r2SCAN run on strontium orthogermanate [#33] finished: highest polar longitudinal frequency = 819 cm-1